DFT results

Q: What does PBEsol with the coupling to phonons give for hexagonal magnesium titanium boride Mg2TiB6 (P6/mmm)?
A: The electronic specific heat coefficient γ is 6.17 mJ/(mol K²).

Task: estimate the PBEsol with the coupling to phonons result for tetragonal Be4BC (P4/mmm).
Answer: electronic specific heat coefficient γ 2.83 mJ/(mol K²)

Task: estimate the PBEsol with the coupling to phonons result for hexagonal copper arsenide CuAs (P63/mmc).
Answer: electronic specific heat coefficient γ 3.50 mJ/(mol K²)

Q: What does PBEsol with the coupling to phonons give for orthorhombic beryllium niobium telluride BeNbTe (Cmcm)?
A: The electronic specific heat coefficient γ is 11.24 mJ/(mol K²).